Calculated properties

[PBE+D3(BJ)] cubic K3Sb: computed smallest direct gap = 0.950 eV; vs measured: band gap = 1.4 eV (cubic, p-type)
[r2SCAN+rVV10] stibioclaudetite (SbAsO3): density = 5.12 g/cm³, energy above competing phases = -15 meV/atom, cohesive energy = 4.27 eV/atom